Computed values

| formula | space group | method | remark | result |
|---|---|---|---|---|
| Al4FeMn | P4/mmm | DFT-PBEsol | other calculations of this phase find no net moment | magnetic moment per formula unit 0.96 μB |
| Al2BeHgTe5 | P1 | DFT-r2SCAN | - | net magnetic moment per f.u. 0.00 μB |
| CdMgRb2F6 | P4/mmm | DFT-r2SCAN | - | net moment per formula unit 0.00 μB |
| Co8NbTa3 | Imm2 | DFT-r2SCAN | another spin order may be lower | total magnetic moment 13.41 μB/formula unit |
| Co2Ag3Al3 | Cm | HSE03 | another spin order may be lower | total magnetic moment per formula unit 3.11 μB |
| AgMn2FeTe4 | P-4m2 | DFT-r2SCAN | - | magnetic moment 5.00 μB/formula unit |
| Ni2PtFe | Pmmm | DFT (LDA) | another spin order may be lower | net moment per formula unit 4.12 μB |
| Ni2Np | R-3m | SCAN+rVV10 | - | total spin moment 0.00 μB per formula unit |
| GaLiNa2As2 | Cmce | DFT-r2SCAN | - | net magnetic moment 0.00 μB/formula unit |
| Co3CeB2 | P6/mmm | DFT (LDA) | - | magnetic moment per formula unit 0.00 μB |
| Cu3LuS3 | Cmc21 | DFT-r2SCAN | - | net magnetic moment 0.00 μB/formula unit |
| VK2S2F | P-3m1 | DFT-r2SCAN | the magnetic order is undecided | magnetic moment per formula unit 2.00 μB |